At the r2SCAN meta-GGA level, ThCr2Si2-type PuCo2Si2 shows a resistivity times mean free path along worst axis of 125 ×10⁻¹⁶ Ω m².